[DFT (r2SCAN)] BaSr₂F₈ (No. 8): net magnetization = 0.18 Bohr magnetons per atom
[DFT (r2SCAN)] C-type Sc₂O₃, N(O)–Zr(Sc) center (remark: N_O–Zr_Sc(+5) has rearranged away from the named sites; N_O–Zr_Sc(+5) may not be converged): charge-state transition level (5+/3+) referenced to the VBM = 0.23 eV
[DFT (r2SCAN)] ZnZr₆N₃ (No. 11): compression modulus = 149 GPa
[r²SCAN+rVV10] cubic Ge(100)/tetragonal BaMoO₄(001): interfacial work of separation = 0.675 J/m2, smallest cross-interface atomic separation = 1.98 Å, interface dipole Δ = 1.52 eV